Calculated properties

At the vdW-DF2 level, C2Cr2N3Ti3 (I4mm) (remark: doubtful) shows a volume of the unit cell of 200.1 Å³ and a number of formula units Z of 2.
According to r2SCAN+rVV10, MnPtSe4 (manganese platinum selenide) (P2/m) has a unit cell volume of 129.1 Å³, a number of formula units Z of 1 and a volume per atom of 21.51 Å³.
According to r2SCAN, NaCaZrNbO6 (P21) has a conventional cell volume of 246.8 Å³, a number of formula units Z of 2 and a volume per atom of 12.34 Å³.
At the r2SCAN level, α-zirconium shows a unit-cell volume (2 atoms) of 47.01 Å³ and a volume per atom of 23.51 Å³.